Task: estimate the r2SCAN meta-GGA result for a (010) slab of ordered Sr0.5Ca1.5Sn [Pmc2_1] (outermost layer Sr, subsurface Sn, from the bulk band edges).
Answer: surface ionisation energy 2.5 eV

Task: estimate the r2SCAN meta-GGA result for La2AuGa3 [Pmm2].
Answer: free-carrier plasma energy without interband screening 3.07 eV, lowest principal unscreened plasma frequency 2.84 eV, lowest plasmon excitation energy 12.96 eV, fraction of incident sunlight absorbed by an opaque specimen 47 %, T_lum (film thickness 10 nm) 34 % and bandwidth of hyperbolic dispersion 0.00 eV

Task: estimate the MACE-MPA-0 (machine-learned potential) result for Y4PtAl3 [Pmm2] (-4.5% equibiaxial strain in (010)).
Answer: volume 23 Å3/atom

Q: What does r2SCAN meta-GGA give for Fe8RhS8 [Fmmm]?
A: The maximum spin moment within an atomic sphere is 2.97 Bohr magnetons and the energy difference E_non-AM − EAM between the most stable non-altermagnetic and altermagnetic orders is -107 meV per magnetic atom.

Task: estimate the r2SCAN meta-GGA result for CaPd3B [Cmcm].
Answer: (ρλ)_max (worst transport axis) 32.2 ×10⁻¹⁶ Ω m²

Q: What does HSE06 hybrid DFT give for BiAsO4 [Pbcn]?
A: The calculated bandgap energy is 4.3 eV.

Task: estimate the HSE06 hybrid DFT result for Na3Ca2PaSe6 [C2/m].
Answer: calculated bandgap energy 3.0 eV

Task: estimate the r2SCAN meta-GGA result for MoFe4Rh [F-43m].
Answer: density of states at the Fermi level 0.79 per eV per atom